At the r2SCAN+rVV10 level, ThAc2Rb3S6 (C2/m, monoclinic) shows a nearest neighbours (Th–S) of 2.84 Å, a nearest neighbours (Ac–S) of 3.01 Å and a nearest neighbours (Rb–S) of 3.31 Å.
According to r2SCAN+U, Ni2MgK3F9 (P-3m1, trigonal) has a nearest neighbours (Mg–F) of 1.98 Å, a nearest neighbours (Ni–F) of 2.01 Å and a nearest neighbours (K–F) of 2.81 Å.
According to DFT (r2SCAN), Al2Ni4ZrHf (P-6m2, hexagonal) has a nearest neighbours (Ni–Al) of 2.44 Å, a nearest neighbours (Hf–Ni) of 2.67 Å and a nearest neighbours (Zr–Ni) of 2.70 Å.
At the DFT (r2SCAN) level, SrNa4F6 (R-3c, rhombohedral) shows a nearest neighbours (Na–F) of 2.28 Å and a nearest neighbours (Sr–F) of 2.37 Å.
At the r2SCAN+rVV10 level, Cs6HfS4 (P63mc) shows a nearest neighbours (Hf–S) of 2.40 Å and a nearest neighbours (Cs–S) of 3.54 Å.
At the DFT (r2SCAN) level, Al3ZnBa (I4mm, tetragonal) shows a nearest neighbours (Zn–Al) of 2.67 Å and a nearest neighbours (Ba–Al) of 3.41 Å.
At the DFT (r2SCAN) level, PuRb3Cs2O6 (C2/m, monoclinic) shows a nearest neighbours (Pu–O) of 2.02 Å, a nearest neighbours (Rb–O) of 2.77 Å and a nearest neighbours (Cs–O) of 3.00 Å.
At the r2SCAN+U level, SnCoLi2O4 (P2/m, monoclinic) shows a nearest neighbours (Sn–O) of 2.04 Å, a nearest neighbours (Co–O) of 2.11 Å and a nearest neighbours (Li–O) of 2.13 Å.
At the r2SCAN+rVV10 level, C7H6ClFN2S (P-1, triclinic) shows a nearest neighbours (H–N) of 1.01 Å, a nearest neighbours (C–H) of 1.08 Å, a nearest neighbours (C–N) of 1.33 Å, a nearest neighbours (C–F) of 1.34 Å, a nearest neighbours (C–C) of 1.38 Å and a nearest neighbours (C–S) of 1.70 Å.
According to DFT (r2SCAN), IrPaS4 (Cccm, orthorhombic) has a nearest neighbours (Ir–S) of 2.41 Å and a nearest neighbours (Pa–S) of 2.62 Å.
According to DFT (r2SCAN), Ru3Ta2Ge (P4/mmm, tetragonal) has a nearest neighbours (Ru–Ge) of 2.60 Å and a nearest neighbours (Ta–Ru) of 2.73 Å.
At the DFT (r2SCAN) level, AuMgCa2 (P4/mmm, tetragonal) shows a nearest neighbours (Ca–Au) of 3.11 Å and a nearest neighbours (Ca–Mg) of 3.48 Å.